Calculated properties

K$_{4}$LiO$_{8}$Pu$_{3}$ in C2/m by r2SCAN+U → unit cell volume 525.1 Å³, number of atoms in the cell 32
Cd$_{2}$Hg$_{2}$Se$_{3}$Te in R3m by r2SCAN → unit cell volume (hexagonal axes) 737.1 Å³, number of formula units Z 3